Compound; Space group; System; Functional; Remark; Result
spurrite (Ca5Si2O8(CO3)); -; V(Ca) center, crystallographic site 4e, x/a = 0.33, y/b = 0.01, z/c = 0.13; r²SCAN with HSE06 band edges; further charges may be stable; "(1-/2-) thermodynamic transition level above the valence band edge 1.79 eV; (1-/2-) thermodynamic transition level below the conduction band edge 4.60 eV"
Sc3Br2ClI6; #8; -; r²SCAN+D3(BJ); doubtful; hole eff. mass (directional harmonic avg.) 1.825 m_0
Ni4CuBe8; R-3m; -; r²SCAN, harmonic; -; "min. optical phonon freq. at Γ (DFT-r2SCAN, neg. if imag.) 103 1/cm; highest Γ-point phonon frequency without LO-TO splitting (r2SCAN) 602 1/cm; r2SCAN minimum phonon frequency ω_min over cell-doubling modes (< 0 if imaginary) 54 1/cm; largest imaginary phonon frequency (r2SCAN, given as negative, 0 if none) 0 1/cm; highest frequency in the r²SCAN phonon dispersion 608 1/cm; mode-averaged phonon frequency ω_avg from the r2SCAN meta-GGA 365 1/cm"
Hf3Ga5; #47; -; DFT-r2SCAN; -; cell volume per atom 17.5 Å³ per atom
Ca2Ag2In; #127; -; DFT-r2SCAN; -; "unscreened plasma energy of the conduction electrons 4.69 eV; smallest principal Drude plasma energy ħω_p 4.33 eV; lowest plasmon frequency 10.49 eV; plasmonic FOM (−Re ε/Im ε) at 633 nm 0.83; total solar absorptance of an opaque surface 29 %; luminous transmittance of a 10 nm thick film 36 %"
YMgGa6; #123; -; DFT-r2SCAN; -; "interband ε_2 at 0.5 eV 99; interband ε_2 at 0.75 eV 83; interband ε_2 at 1 eV 53; interband ε_2 at 1.25 eV 51; interband ε_2 at 1.5 eV 55; interband ε_2 at 2 eV 30"
C24H18Cu2I2N4O3; #5; V(H) center, Wyckoff position 4c at (0.13, 0.89, 0.68); r²SCAN+rVV10 with HSE06 band edges; further charges may be stable; "zero-phonon line energy E_ZPL for capture of an electron by the defect with charge 0 1.31 eV; E_rel (e⁻ capture at q = 0) 0.37 eV; mean energy of the phonons coupled to electron capture by a center of charge 0 107 meV; classical barrier height E_b for radiationless electron capture at defect charge 0 0.59 eV; peak photon energy emitted if electron capture by the 0 charge state is radiative 0.94 eV; photoluminescence linewidth at 300 K for recombination of a conduction-band electron with the defect in charge state 0 0.48 eV"
indium arsenide (110) deposited on silver gallium telluride (110); -; -; r²SCAN+rVV10 with HSE06 band edges; not checked against measurements; "valence band offset E_v(film) − E_v(substrate) -0.07 eV; conduction band offset E_c(film) − E_c(substrate) -0.84 eV"
Y3RhCu2; #123; -; DFT-r2SCAN; -; "color coordinate L* 71; color coordinate a* 4; b* 7; CIELAB chroma 8"
ordered Sr0.5Ca0.5O2 (20-1) surface; #12; top layer O, then Ca, from the bulk band edges; DFT-r2SCAN; -; surface electron affinity χ 1.71 eV
La6N4SO; #12; -; DFT-r2SCAN; -; lowest optical-branch frequency at the BZ center (negative for an imaginary mode) 58.56 1/cm
Zn2Ga3Al4; C2/m; -; DFT-r2SCAN; -; "hyperbolic bandwidth 0.00 eV; absorptive part ε_2 of the interband dielectric function averaged from 800 to 2500 nm 67"
thallium/zinc telluride (110); -; -; DFT-r2SCAN; -; interface energy per unit area 0.188 J/m^2
Er2Mg3In3; Pmmm; -; r²SCAN+rVV10; 4f moments left out; magnetization M 0.00 μB per atom
Hf4Mn3Cu; Pmmm; -; DFT-r2SCAN; -; m(Cu) -0.06 μB
Ba4Bi2O; #107; La(Ba) center, site multiplicity 4, Wyckoff letter b, coordinates 0, 0.5, 0.16; DFT-HSE06; -; "(1+/0) thermodynamic transition level above the valence band edge 1.07 eV; (1+/0) thermodynamic transition level below the conduction band edge 0.00 eV"